lithium titanium tin nitride Li4TiSnN4 in C2/m / PBEsol+U / mean electronic relative permittivity: 7.498 / long-wavelength refractive index (mean over directions): 2.738